Computed values

1. Cs2TlIn3F12 (No. 166): r²SCAN energy above the convex hull 15 meV atom⁻¹, cohesive energy per atom 3.98 eV atom⁻¹, theoretical density 4.95 g/cm^3, E_form (SOC) -2.787 eV atom⁻¹
2. CuCd2GaSe4 (No. 82): OFR2 (remark: doubtful: the gap is so narrow that the bands may be inverted) hole conductivity effective mass (directional harmonic mean) 0.133 m_0